Computed values

compound & space group & functional & birefringence at 193 nm from the HSE06 band structure & index of refraction at λ = 193 nm (HSE06) \\
\hline
Cs2TaCl4F2 & C2/m & HSE06 & 0.124 & 1.95 \\